HSE gives the (La_Hf–Ta_Hf) defect complex in HfO₂ (Pca2₁) a net spin moment (charge +1) of 1 μB, a net spin moment (charge 0) of 0 μB, a net spin moment (charge -1) of 1 μB and a net spin moment (charge -3) of 1 μB.